DFT results

r²SCAN+rVV10 gives Tl₂PdCl₆ (space group #225) a density of 5.35 g/cm³, an energy above competing phases of -42 meV/atom and a cohesive energy of 2.87 eV/atom.

PBEsol, Reuss's bound at 300 K predicts that SmCu2Ge2 (space group I4/mmm) has a Reuss bulk modulus at 300 K by PBEsol of 106.7 GPa.